VInI3 (space group R3c); HSE06; average altermagnetic spin splitting (HSE06) 0.014 eV